First-principles data

PBE+D3(BJ) run on ordered Sn0.5Si0.5STe (No. 6) finished: cell volume (6 atoms) = 145.2 Å³, volume per atom = 24.20 Å³